Calculated properties

Ta4Sr3O12F2 (R-3m) by r²SCAN → net magnetic moment 0.00 μB/formula unit
Cs2V2OF10 (P2/c) by PBE+U → net magnetic moment 0.00 μB/formula unit
Na2CoMnF7 (Imma) by PBE+U (remark: another spin order may be lower) → net magnetic moment 7.00 μB/formula unit
LuLiO2 (Pnma) by r²SCAN → net magnetic moment 0.00 μB/formula unit
Mn2B3 (Cmcm) by r²SCAN (remark: the magnetic order is undecided) → net magnetic moment 0.00 μB/formula unit
Sr6O5 (P-1) by r²SCAN+rVV10 → net magnetic moment 0.00 μB/formula unit
InZn4P5 (Pnma) by r²SCAN+rVV10 → net magnetic moment 0.00 μB/formula unit
Ga2BeSiN4 (Pc) by r²SCAN → net magnetic moment 0.00 μB/formula unit
VTl2F6 (Fm-3m) by SCAN+rVV10 (remark: another spin order may be lower) → net magnetic moment 1.00 μB/formula unit
LiAuF4 (Cmc21) by r²SCAN+rVV10 → net magnetic moment 0.00 μB/formula unit
MnCrVSi (F-43m) by LDA → net magnetic moment 1.46 μB/formula unit
TlLiTe (Pnma) by r²SCAN+rVV10 → net magnetic moment 0.00 μB/formula unit
InSi4S (R-3m) by optB86b-vdW → net magnetic moment 0.00 μB/formula unit
GdNi9Pb2 (P4/mbm) by PBE+U → net magnetic moment 0.00 μB/formula unit
RbYTe2O6 (Pnma) by r²SCAN → net magnetic moment 0.00 μB/formula unit
MnSrF6 (R-3m) by r²SCAN → net magnetic moment 0.00 μB/formula unit
In3PdEuMg (P2_1/m) by PBE+U → net magnetic moment 0.00 μB/formula unit
Co8V (I4/mmm) by r²SCAN → net magnetic moment 11.69 μB/formula unit
Ho5YN4 (P-3m1) by r²SCAN (remark: 4f moments left out; the magnetic order is undecided) → net magnetic moment 1.15 μB/formula unit
AlPtCoTi (Pmmm) by r²SCAN (remark: another spin order may be lower) → net magnetic moment 1.30 μB/formula unit
Au3NiLa3 (R-3) by r²SCAN+rVV10 → net magnetic moment 0.00 μB/formula unit
TlAuS2 (Pmmm) by HSEsol → net magnetic moment 0.00 μB/formula unit
ZrOTe (P4/nmm) by HSE → net magnetic moment 0.00 μB/formula unit
Mg3FeO4 (Pm-3m) by LDA (remark: not the ground state) → net magnetic moment 0.00 μB/formula unit
Ta12ScBi3O36 (Cm) by r²SCANh → net magnetic moment 0.00 μB/formula unit
Zn2RhBa3 (Cmcm) by r²SCAN → net magnetic moment 0.00 μB/formula unit
CoFeO(PO4) (Pnma) by r²SCAN+U → net magnetic moment 0.00 μB/formula unit
Ni3Pt2 (Immm) by r²SCAN (remark: doubtful; another spin order may be lower) → net magnetic moment 3.18 μB/formula unit
VSm3O7 (P2_1/c) by r²SCAN (remark: 4f moments left out) → net magnetic moment 0.00 μB/formula unit
Mn5MoO8 (C2) by r²SCAN (remark: another spin order may be lower) → net magnetic moment 5.00 μB/formula unit
SnCoO4 (Pbcn) by r²SCAN+U → net magnetic moment 0.00 μB/formula unit
PtFe4 (I4/mmm) by GGA-PBE → net magnetic moment 11.21 μB/formula unit